First-principles data

We ran r²SCAN on O₅Pt₃Rh (No. 131) and found that its unit cell volume is 209.0 Å³, its number of formula units Z is 2 and its volume per atom is 11.61 Å³.

We ran PBE on wurtzite zinc monosulfide (No. 186) and found that its unit cell volume is 81.18 Å³, its number of formula units Z is 2 and its volume per atom is 20.29 Å³.

When Co₇GaLu₄ (No. 164) is calculated with r²SCAN, the unit cell volume is 182.4 Å³ and the number of atoms in the cell is 12.

We ran PBE on GeN₈Si₃Sn₂ (No. 6) and found that its unit cell volume is 178.5 Å³ and its number of atoms in the cell is 14.

When ILuMoO₇ (No. 2) is calculated with r²SCAN+D4, the unit cell volume is 305.2 Å³ and the number of formula units Z is 2.

We ran WC on I₃KRb₂ (No. 164) and found that its unit cell volume (Z = 1) is 282.4 Å³.

When potassium tetrafluoroargentate(II) (No. 14) is calculated with r²SCAN+rVV10, the unit cell volume is 242.8 Å³ and the number of atoms in the cell is 14.

We ran r²SCAN on CdFePa2O8 (I-4) and found that its unit cell volume is 307.7 Å³ and its number of formula units Z is 2.

When beta-tetrabromogermane is calculated with r²SCAN+D3(BJ), the unit cell volume (Z = 4) is 684.4 Å³ and the volume per atom is 34.22 Å³.

When dilithium oxide (No. 225) is calculated with PBEsol, the unit cell volume is 96.42 Å³ and the number of formula units Z is 4.

When S₆TaWZr (No. 8) is calculated with r²SCAN+D3(BJ), the unit cell volume (18 atoms) is 356.5 Å³.

We ran r²SCAN+D4 on GaInSe₄Sr (No. 23) and found that its unit cell volume (14 atoms) is 389.4 Å³.

We ran optB88-vdW on CuS₃SnY (No. 40) and found that its unit cell volume is 521.2 Å³ and its number of formula units Z is 4.

We ran MACE-MPA-0 (machine-learned potential) on lead zirconate titanate 50/50 (No. 99) and found that its unit cell volume is 146.8 Å³ and its number of atoms in the cell is 10.

When KS₈Ti₅ (No. 12) is calculated with r²SCAN, the unit cell volume is 529.2 Å³ and the number of atoms in the cell is 28.

When ZB indium monoarsenide is calculated with PET-OMat-S+D3(BJ) (machine-learned potential), the unit cell volume is 228.8 Å³ and the number of atoms in the cell is 8.